formula & symmetry & case & method & result \\
\hline
Mg2Ga2Te5 & P-3m1 & - & r2SCAN+rVV10 & electron effective mass 0.13 m0 \\
VAs & Cmcm, #63 & double counting: fixed, kelvin: 600 & PBEsol+DMFT at 600 K with a fixed double counting & proportion of states on the magnetic ions at the poorer edge of the DMFT band gap, defined as 0 if the gap is absent or set by a broad band 0.00 % \\